First-principles data

[r2SCAN+rVV10] L10 MnPt(110)/tetragonal InGaSb2(100) [zincblende (110)] junction (remark: this method failed a lab check: work of separation): W_sep = 2.01 J m-2
[r2SCAN+rVV10] Ca(111) on Al-ended V2AlC(0001) (211 MAX structure): W_sep = 1.79 J m-2, work of adhesion (limited to the metal's work of cohesion) = 1.12 J m-2, wetting angle θ = 0 degrees, interfacial distance = 2.58 Å